r2SCAN+U+rVV10 gives CsScVI6 in P312 a Curie–Weiss temperature of 4.2 K.
r2SCAN predicts that monoclinic SrPtAs2O5 in P2_1/c, No. 14 has a ρ_calc of 5.67 g cm⁻³, an energy relative to competing phases of 45 meV atom⁻¹ and a cohesive energy of 4.76 eV per atom.
r2SCAN+rVV10 with HSE06 band edges gives cubic Cr(100)/cubic Dy2O3(110) (remark: this method failed a lab check: a barrier's change between two metals on one substrate; 4f levels left out) an electron injection barrier of 0.98 eV and a hole injection barrier of 4.51 eV.
r2SCAN+rVV10 gives a neutral vacancy on the Bi sublattice (VBi) in rhombohedral Bi3IrSi4Te12 in R3, No. 146 (Bi-rich limit) an E_f of 1.92 eV.
r2SCAN predicts that olivine-type beryllium aluminate has a B/G of 1.44, a longitudinal sound velocity of 11.1 km s⁻¹, a S-wave velocity V_S of 6.64 km s⁻¹, an average sound velocity of 7.35 km s⁻¹, a Debye temperature θ_D of 1088 K and a theoretical minimum κ_L of 3.4 W/mK. When it is measured, the longitudinal speed of sound is 11.011 km/s (olivine, 298 K, Hill average from single-crystal constants, ultrasonic pulse), the transverse speed of sound is 6.529 km/s (olivine, 298 K, Hill average from single-crystal constants, ultrasonic pulse) and the Debye temperature is 1072.1 K (olivine, 298 K, from elastic constants, ultrasonic pulse).
r2SCAN predicts that tetragonal WPt12Zn3 in P4/mmm, No. 123 has a DOS at the Fermi level of 0.79 per eV per atom.
r2SCAN+U predicts that monoclinic YMnF7 in P2_1/c, No. 14 has an electron DOS mass m_de of 9.0 mₑ, an effective density of states at the conduction band edge at 300 K of 6.8e+20 per cm³, an energy of the next same-spin conduction band above the lowest conduction band of 0.00 eV, an effective mass (holes) of 42 mₑ, a hole DOS mass m_dh of 21 mₑ and a N_V (300 K) of 2.4e+21 per cm³.
PBEsol gives orthorhombic AuCuGaAl in Cmme, No. 67 a density of states N(E) averaged over approximately E_F ± 0.2 eV of 0.258 states/eV per atom.
HSE06 predicts that tetragonal KAuC2 in P4_2/mmc, No. 131 has a ρ_calc of 4.140 g cm⁻³, a mean nearest-neighbor separation of 1.932 Å, an a of 5.163 Å, a unit-cell parameter c of 7.826 Å and a mean bond length between the Au site and its 2 nearest neighbours of 1.965 Å.
r2SCAN gives tetragonal Pr2MoC2 in P4_2/mnm, No. 136 an electrical resistivity along the a axis at 300 K of 84 μΩ-cm and a resistivity parallel to c at 300 K of 350 μΩ-cm.
r2SCAN+rVV10 predicts that hexagonal CrN2H2 in P6_3/mmc, No. 194 has a B_0 of 81 GPa.
r2SCAN gives cubic AuBe(111) surface in P2_13, No. 198 (a half-occupied layer of Au termination above 3 Be) a vacuum work function of 4.55 eV.
HSEsol predicts that cubic MgNbCuNi in F-43m, No. 216 has a theoretical band-gap energy of 0.00 eV.
r2SCAN+rVV10 gives hexagonal Tb(0001) on orthorhombic Cu3Al(001) a work of separation of 2.96 J/m2, a shortest film–substrate distance of 2.60 Å and a contact potential of -1.53 eV.
r2SCAN gives La2PdAu3Ge4 in P-4m2 an average QTAIM atomic volume of La of 22.2 Å³, an average QTAIM atomic volume of Pd of 20.0 Å³, an average QTAIM atomic volume of Au of 23.7 Å³ and an average QTAIM atomic volume of Ge of 17.8 Å³.
r2SCAN predicts that tetragonal Rb2NaEuF6 in I4/m, No. 87 has a ⟨q_Bader⟩(Rb) of 0.91 e, a ⟨q_Bader⟩(Na) of 0.90 e, a ⟨q_Bader⟩(Eu) of 2.24 e and a ⟨q_Bader⟩(F) of -0.83 e.